Q: What does SevenNet-l3i5 (machine-learned potential) give for YFe₂Si₂ (I4/mmm, #139)?
A: The conventional cell volume is 150.0 Å³ and the number of formula units Z is 2.

Q: What does MACE-MPA-0 (machine-learned potential) give for TaNb4 (R-3m) (remark: doubtful: it relaxed to a cell whose proportions differ from the given one's by over 8%)?
A: The cell volume V (hexagonal axes) is 274.4 Å³ and the number of atoms in the cell is 15.

Task: estimate the PBE+D3 result for zinc fluoride (Fm3̄m, #225).
Answer: unit cell volume (12 atoms) 129.7 Å³

Task: estimate the DFT-r2SCAN result for Mg2Zn3Si (P63/mmc).
Answer: unit cell volume 195.1 Å³ and number of formula units Z 2

Q: What does r2SCAN+rVV10 give for TcAgCl₆ (P1̄, #2)?
A: The cell volume V (8 atoms) is 179.0 Å³.

Q: What does DFT-PBEsol give for θ-Al2O3 (C2/m)?
A: The unit-cell volume is 188.6 Å³ and the number of atoms in the cell is 20.

Q: What does DFT-HSE06 give for In2GaAlSbAs2P (Cm)?
A: The unit cell volume is 422.5 Å³, the number of formula units Z is 2 and the volume per atom is 26.41 Å³.

Q: What does DFT-r2SCAN give for ordered TiSi₀.₅Sn₀.₅ (I4̄m2, #119)?
A: The unit cell volume (8 atoms) is 135.0 Å³ and the volume per atom is 16.87 Å³.

Q: What does MACE-MPA-0 (machine-learned potential) give for ordered Co₂NiAl₀.₅In₂.₅ (I4/mmm, #139)?
A: The unit cell volume is 355.5 Å³ and the number of atoms in the cell is 24.

Q: What does PET-OMat-S+D3(BJ) (machine-learned potential) give for Al3InGa2Se4S2 (Cm)?
A: The volume of the unit cell is 583.8 Å³, the number of atoms in the cell is 24 and the volume per atom is 24.32 Å³.

Q: What does SevenNet-0 (machine-learned potential) give for PbSn₂Si (R3m, #160) (remark: doubtful: it relaxed to a cell whose proportions differ from the given one's by over 8%)?
A: The cell volume (hexagonal axes, 12 atoms) is 399.6 Å³ and the volume per atom is 33.30 Å³.

Q: What does DFT-r2SCAN give for BiMgBaF (P4/nmm, #129)?
A: The volume of the unit cell (Z = 2) is 215.6 Å³.